MS-B86bl run on rhombohedral Zn₃Cu₂ in R3̄m, on the lattice of Pd2Zn3 finished: DOS near EF (about ±0.2 eV) = 0.233 states/eV per atom
MS-PBEl run on cubic GaCr₃ in Pm3̄n finished: DOS near EF (about ±0.2 eV) = 0.699 states/eV per atom
PBEsol run on In₂AgNi₂, (0001) film, about 10 Å thick (on the ordered crystal's own axes), with Al for the outermost In finished: DOS near EF (about ±0.2 eV) = 0.618 states/eV per atom
r2SCAN run on BaLaTe2 in R-3m, +2% biaxial strain in the (0001) plane, other dimensions held finished: DOS near EF (about ±0.2 eV) = 0.556 states/eV per atom, Fermi velocity averaged over the Fermi surface = 4.848 10⁵ m/s, elastic strain energy = 8.608 meV/atom, avg. in-plane stress (+ = tension) = 1.706 GPa